First-principles data

Within r2SCAN+rVV10, amorphous C79H21 at 2.713 g/cm³ (remark: a learned potential made the glass; the glass is under strong stress) is found to have a specific heat capacity in the harmonic approximation at 500 K of 1.33 J g⁻¹ K⁻¹ and a specific heat capacity in the harmonic approximation at 600 K of 1.55 J g⁻¹ K⁻¹.

trigonal NaLiCdO2 (space group P3m1) (+3% biaxial strain in the (11-20) plane, other dimensions held) was studied in DFT-LDA, where its computed minimum direct band gap equals 0.785 eV.

tetragonal Sc2HfZnN (space group P4/mmm) was studied in r²SCAN, where its Vzz at the N nucleus equals -0.22 ×10²¹ V/m², its ηQ(N) equals 0.00, its magnitude of the N quadrupole coupling constant equals 0.106 MHz and its max. NQR freq. (N) equals 0.080 MHz.

Within r²SCAN, Mg2PN3 (space group Cmc21) (remark: signs depend on the cell's orientation) is found to have an ionic part of the EO coefficient r33 of -1.44 pm/V, an ionic part of the EO coefficient r13 of 0.44 pm/V, an ionic part of the EO coefficient r42 of 0.12 pm/V, an ionic part of the EO coefficient r23 of 0.45 pm/V and an ionic part of the EO coefficient r51 of 0.26 pm/V.

monoclinic C4H12AlN (space group P2_1/c) was studied in r2SCAN+rVV10 shifted to the HSE06 gap, where its direct optical absorption onset E_onset at 1 μm⁻¹ equals 6.69 eV, its computed absorption threshold measured from the band-gap energy equals 0.19 eV, its direct optical absorption onset E_onset at 10 μm⁻¹ equals 7.14 eV, its linear absorption coefficient (direct transitions, 589 nm) equals 0.00 per μm and its ideal solar cell efficiency for a 0.5 μm thick absorber with direct absorption only equals 0.0 %.

tetragonal YMnCoB2 (space group I-4m2) was studied in r²SCAN, where its density of states at the Fermi level equals 0.35 per eV per atom.

orthorhombic TiMoNi2Al4 (space group Pmm2) was studied in PET-OMat-S (machine-learned potential) (remark: without LO-TO splitting), where its highest phonon wavenumber at q = 0 (without LO–TO splitting) equals 383 cm^-1.

Within r2SCAN+rVV10, tetragonal MgCd5Zn4Sn2 (space group I4/mmm) is found to have an average DOS within approximately ±0.4 eV of the Fermi level of 0.317 states/eV per atom.

Within r²SCAN, the (001) facet of orthorhombic Sc5AsSe4 (space group Immm) (outermost layer ScSe, subsurface ScSe and, on the other side, outermost layer Se, subsurface Sc) is found to have an avg. surface energy γs of 0.89 J m-2 and a directionally averaged mean tensile surface stress f of 1.1 N/m.

monoclinic K(O2)F2 (space group C2/m) was studied in r2SCAN+rVV10, where its in-plane effective electron mass m*e,∥ equals 11 mₑ, its m*_DOS (electrons) equals 12 mₑ, its conduction-band effective DOS at room temperature equals 1e+21 per cm³, its energy distance to the next-lowest conduction band with the same spin orientation equals 0.65 eV, its effective mass of holes equals 16 mₑ and its in-plane hole mass equals 23 mₑ.

tetragonal BaAl2Te4 (space group P4/nbm) was studied in r2SCAN+SOC, where its S (undoped, τ ∝ 1/DOS, 900 K) equals -939 μV/K.

Within r2SCAN+rVV10, monoclinic K4Cu8Te11 (space group C2/m) is found to have a volume of 27 Å³/atom.